DFT results

CoPd2 (C2/m) | DFT (PBEsol) | cell volume V 160.9 Å³ | number of formula units Z 4 | volume per atom 13.41 Å³
Ga2PSb (P3m1) | DFT (PBEsol) | cell volume V 96.67 Å³ | number of atoms in the cell 4
La2C (P4/mmm) | DFT (LDA) | cell volume V 75.05 Å³ | number of atoms in the cell 3 | volume per atom 25.02 Å³
LiSrAlF6 (P312) | DFT (PBEsol) | cell volume V 114.3 Å³ | number of formula units Z 1 | volume per atom 12.70 Å³